| crystal | symmetry | theory | result |
|---|---|---|---|
| PtP2O7 | P21/c, no. 14 | DFT (r2SCAN) | conduction-band Fröhlich electron–phonon coupling constant 1.35; polaron binding energy E_pol (electron) 135 meV; hole polaron coupling constant (Froehlich alpha) 1.80; polaron binding energy Ep (holes) 182 meV |
| AlSbO4 | Cmmm, no. 65 | DFT (r2SCAN) | conduction-band Fröhlich electron–phonon coupling constant 1.25; polaron binding energy E_pol (electron) 112 meV; electron polaron mass 0.40 m_0; hole polaron coupling constant (Froehlich alpha) 2.57; polaron binding energy Ep (holes) 235 meV; effective mass of the hole polaron 2.3 m_0 |
| KNa2P3O9 | P-1 | DFT (r2SCAN) | conduction-band Fröhlich electron–phonon coupling constant 3.72; polaron binding energy E_pol (electron) 172 meV; electron polaron mass 1.2 m_0; hole polaron coupling constant (Froehlich alpha) 14.1; averaged LO-phonon energy ELO 44 meV |
| Cu2CdSiSe4 | Pmn21, no. 31 | DFT (r2SCAN) | conduction-band Fröhlich electron–phonon coupling constant 0.245; polaron binding energy E_pol (electron) 5.9 meV; electron polaron mass 0.12 m_0; hole polaron coupling constant (Froehlich alpha) 0.569; polaron binding energy Ep (holes) 14 meV; averaged LO-phonon energy ELO 24 meV |
| SrSi(PO4)2 | C2/m, no. 12 | DFT (r2SCAN) | conduction-band Fröhlich electron–phonon coupling constant 3.02; polaron binding energy E_pol (electron) 191 meV; electron polaron mass 0.96 m_0; averaged LO-phonon energy ELO 61 meV |
| In2S3 | Imm2, no. 44 | r2SCAN+rVV10 and r2SCAN | conduction-band Fröhlich electron–phonon coupling constant 1.06; polaron binding energy E_pol (electron) 24 meV; electron polaron mass 0.25 m_0; hole polaron coupling constant (Froehlich alpha) 2.74; polaron binding energy Ep (holes) 67 meV; averaged LO-phonon energy ELO 22 meV |
| RhPS | P213, no. 198 | DFT (r2SCAN) | conduction-band Fröhlich electron–phonon coupling constant 0.208; polaron binding energy E_pol (electron) 9.9 meV; electron polaron mass 1.4 m_0; hole polaron coupling constant (Froehlich alpha) 0.106; polaron binding energy Ep (holes) 5.0 meV; effective mass of the hole polaron 0.43 m_0 |
| BaS2 | Immm, no. 71 | r2SCAN+rVV10 and r2SCAN | conduction-band Fröhlich electron–phonon coupling constant 2.23; polaron binding energy E_pol (electron) 58 meV; electron polaron mass 0.77 m_0; hole polaron coupling constant (Froehlich alpha) 2.49; polaron binding energy Ep (holes) 63 meV; effective mass of the hole polaron 1.2 m_0 |
| BiSe2 | C2/m | r2SCAN+rVV10 and r2SCAN | conduction-band Fröhlich electron–phonon coupling constant 0.621; polaron binding energy E_pol (electron) 11 meV; electron polaron mass 0.28 m_0; hole polaron coupling constant (Froehlich alpha) 0.737; polaron binding energy Ep (holes) 13 meV; effective mass of the hole polaron 0.44 m_0 |
| Ba3GaN3 | P63/m, no. 176 | DFT (r2SCAN) | conduction-band Fröhlich electron–phonon coupling constant 0.991; polaron binding energy E_pol (electron) 41 meV; electron polaron mass 0.32 m_0; averaged LO-phonon energy ELO 41 meV |
| Cu2Nb8O21 | C2/m, no. 12 | DFT (r2SCAN) | conduction-band Fröhlich electron–phonon coupling constant 2.17; polaron binding energy E_pol (electron) 158 meV; averaged LO-phonon energy ELO 71 meV |
| ZrS3 | Cmcm | r2SCAN+rVV10 and r2SCAN | conduction-band Fröhlich electron–phonon coupling constant 0.707; polaron binding energy E_pol (electron) 27 meV; electron polaron mass 0.91 m_0; hole polaron coupling constant (Froehlich alpha) 1.03; polaron binding energy Ep (holes) 40 meV; averaged LO-phonon energy ELO 38 meV |
| Li6ZnO4 | P42/nmc, no. 137 | DFT (r2SCAN) | conduction-band Fröhlich electron–phonon coupling constant 2.26; polaron binding energy E_pol (electron) 180 meV; electron polaron mass 0.94 m_0; averaged LO-phonon energy ELO 77 meV |
| hexagonal YInO3 | P63cm, no. 185 | DFT (r2SCAN) | conduction-band Fröhlich electron–phonon coupling constant 1.53; polaron binding energy E_pol (electron) 104 meV; electron polaron mass 0.53 m_0; averaged LO-phonon energy ELO 66 meV |
| Y2HfS5 | Pnma | DFT (r2SCAN) | conduction-band Fröhlich electron–phonon coupling constant 1.12; polaron binding energy E_pol (electron) 43 meV; electron polaron mass 0.85 m_0; hole polaron coupling constant (Froehlich alpha) 1.04; polaron binding energy Ep (holes) 41 meV; effective mass of the hole polaron 0.71 m_0 |
| Cu6TaNbSe8 | F-43m, no. 216 | DFT (r2SCAN) | conduction-band Fröhlich electron–phonon coupling constant 0.127; polaron binding energy E_pol (electron) 4.1 meV; electron polaron mass 1.2 m_0; hole polaron coupling constant (Froehlich alpha) 0.100; polaron binding energy Ep (holes) 3.2 meV; effective mass of the hole polaron 0.79 m_0 |
| Ca2TiO4 | I4/mmm, no. 139 | DFT (r2SCAN) | conduction-band Fröhlich electron–phonon coupling constant 2.92; polaron binding energy E_pol (electron) 206 meV; hole polaron coupling constant (Froehlich alpha) 3.97; polaron binding energy Ep (holes) 294 meV; averaged LO-phonon energy ELO 69 meV |
| BaSrSn | Pnma | DFT (r2SCAN) | conduction-band Fröhlich electron–phonon coupling constant 0.445; polaron binding energy E_pol (electron) 6.1 meV; electron polaron mass 0.31 m_0; hole polaron coupling constant (Froehlich alpha) 0.528; polaron binding energy Ep (holes) 7.2 meV; effective mass of the hole polaron 0.40 m_0 |
| Y2SnTe4 | C2/m, no. 12 | r2SCAN+rVV10 and r2SCAN | conduction-band Fröhlich electron–phonon coupling constant 0.920; polaron binding energy E_pol (electron) 17 meV; electron polaron mass 0.35 m_0; hole polaron coupling constant (Froehlich alpha) 1.44; polaron binding energy Ep (holes) 27 meV; averaged LO-phonon energy ELO 19 meV |
| TlNdS2 | R-3m | r2SCAN+rVV10 and r2SCAN | conduction-band Fröhlich electron–phonon coupling constant 2.42; polaron binding energy E_pol (electron) 71 meV; electron polaron mass 1.6 m_0; hole polaron coupling constant (Froehlich alpha) 1.37; polaron binding energy Ep (holes) 40 meV; effective mass of the hole polaron 0.44 m_0 |
| Lu6Ge4O17 | P2/c, no. 13 | DFT (r2SCAN) | conduction-band Fröhlich electron–phonon coupling constant 1.94; polaron binding energy E_pol (electron) 122 meV; electron polaron mass 0.61 m_0; hole polaron coupling constant (Froehlich alpha) 6.66; averaged LO-phonon energy ELO 61 meV |
| Ti3W2O12 | Pbcn | DFT (r2SCAN) | conduction-band Fröhlich electron–phonon coupling constant 2.69; polaron binding energy E_pol (electron) 247 meV; hole polaron coupling constant (Froehlich alpha) 4.67; polaron binding energy Ep (holes) 445 meV |
| KYHP3O10 | P-1 | DFT (r2SCAN) | conduction-band Fröhlich electron–phonon coupling constant 3.11; polaron binding energy E_pol (electron) 184 meV; electron polaron mass 1.0 m_0; hole polaron coupling constant (Froehlich alpha) 9.79; averaged LO-phonon energy ELO 57 meV |
| Sr2ZnBiP | P21/m | r2SCAN+rVV10 and r2SCAN | conduction-band Fröhlich electron–phonon coupling constant 0.888; polaron binding energy E_pol (electron) 19 meV; electron polaron mass 0.71 m_0; hole polaron coupling constant (Froehlich alpha) 0.538; polaron binding energy Ep (holes) 11 meV; effective mass of the hole polaron 0.14 m_0 |
| rock-salt ZnO | Fm-3m | DFT (r2SCAN) | conduction-band Fröhlich electron–phonon coupling constant 1.12; polaron binding energy E_pol (electron) 77 meV; electron polaron mass 0.27 m_0; hole polaron coupling constant (Froehlich alpha) 2.69; polaron binding energy Ep (holes) 188 meV; effective mass of the hole polaron 1.8 m_0 |
| Al2O3 | Pna21 | DFT (r2SCAN) | conduction-band Fröhlich electron–phonon coupling constant 1.92; polaron binding energy E_pol (electron) 177 meV; electron polaron mass 0.57 m_0; averaged LO-phonon energy ELO 90 meV |
| CaBi2SnO6 | R3, no. 146 | DFT (r2SCAN) | conduction-band Fröhlich electron–phonon coupling constant 2.79; polaron binding energy E_pol (electron) 154 meV; electron polaron mass 1.8 m_0; hole polaron coupling constant (Froehlich alpha) 9.28; averaged LO-phonon energy ELO 53 meV |
| KYSiS4 | P21, no. 4 | DFT (r2SCAN) | conduction-band Fröhlich electron–phonon coupling constant 3.45; polaron binding energy E_pol (electron) 107 meV; electron polaron mass 3.2 m_0; averaged LO-phonon energy ELO 30 meV |
| SrCeN2 | R-3m, no. 166 | DFT (r2SCAN) | conduction-band Fröhlich electron–phonon coupling constant 4.51; hole polaron coupling constant (Froehlich alpha) 1.73; polaron binding energy Ep (holes) 109 meV; effective mass of the hole polaron 1.5 m_0; averaged LO-phonon energy ELO 61 meV |
| LiNbO3-type MgTiO3 | - | DFT (r2SCAN) | conduction-band Fröhlich electron–phonon coupling constant 3.67; polaron binding energy E_pol (electron) 350 meV; hole polaron coupling constant (Froehlich alpha) 3.28; polaron binding energy Ep (holes) 310 meV; effective mass of the hole polaron 5.3 m_0; averaged LO-phonon energy ELO 90 meV |
| wülfingite (Zn(OH)2) | - | DFT (r2SCAN) | conduction-band Fröhlich electron–phonon coupling constant 2.05; polaron binding energy E_pol (electron) 123 meV; electron polaron mass 0.64 m_0; hole polaron coupling constant (Froehlich alpha) 6.19; averaged LO-phonon energy ELO 58 meV |
| Ca3MgTe4 | P4/mmm, no. 123 | r2SCAN+rVV10 and r2SCAN | conduction-band Fröhlich electron–phonon coupling constant 2.72; polaron binding energy E_pol (electron) 49 meV; electron polaron mass 0.81 m_0; hole polaron coupling constant (Froehlich alpha) 2.73; polaron binding energy Ep (holes) 49 meV; effective mass of the hole polaron 0.91 m_0 |